Simulation summary

r2SCAN predicts that In6GaSn2 [P-3m1] has a density ρ of 6.96 g/cc. r²SCAN with HSE06 band edges predicts that a substitutional F impurity at the O site in monoclinic perovskite BiScO₃ (crystallographic site 8f, atomic coordinates (0.15, 0.03, 0.83)) has a (+/0) level relative to the valence band maximum of 3.49 eV and a (+/0) level's depth below the conduction band minimum of 0.40 eV. r²SCAN+rVV10 gives HfPtSe₂Te₂ [#164] a calculated bandgap energy of 0.00 eV. r2SCAN predicts that CoSi/Si(111), with O segregated at the interface has a specific interface energy γi of 0.23 J/m2. r²SCAN+rVV10 gives Hf₀.₆₆Al₀.₂₃Mg₀.₁₁O₁.₇₇₅ glass (remark: a learned potential made the glass) a high-frequency dielectric constant ε∞ of 3.98 and an ε(0) of 18.1. r²SCAN+U+rVV10 predicts that KTlMoCl₆ [#163] has an energy separation to the next valence band of the same spin of 0.12 eV. r2SCAN predicts that Hf₄ZnC₂S [#187] has a mean atomic volume of 15.6 Å3/atom. r²SCAN+U shifted to the HSE06 gap gives Sr2CrMoO6 [P21/c] a long-wavelength refractive index of 2.52, a high-frequency dielectric constant of 6.35, a n(589 nm) of 1.93, a long-wavelength birefringence of 0.089, an optical birefringence at 589 nm of 0.528 and an optical absorption edge at 1 μm⁻¹ (direct transitions only) of 1.54 eV. r2SCAN gives Ac3Al5SnO14 [P321] a distance to the convex hull of 0.0 meV per atom, a cohesive energy Ec of 6.42 eV/atom, a density ρ of 6.26 g/cc and a formation energy with SOC of -3.307 eV/atom. r2SCAN predicts that Cr₂AlB₂ [#65] has a mean atomic volume of 9.4 Å3/atom. r²SCAN+rVV10 gives MgMnGa4Se8 [P-4] a closest Ga–Se contact distance of 2.41 angstrom, a closest Mn–Se contact distance of 2.54 angstrom and a closest Mg–Se contact distance of 2.57 angstrom. r²SCAN+U gives CaCuP₂O₇ [#2] a Weiss temperature of -16 K.